First-principles data

At the r2SCAN meta-GGA level, YSc2Hf3Ir6 (Immm) shows a volume of the unit cell (24 atoms) of 419.8 Å³.
At the DFT (PBEsol) level, tantalum nitride (P6̄2m, no. 189) shows a unit cell volume of 67.45 Å³ and a number of atoms in the cell of 6.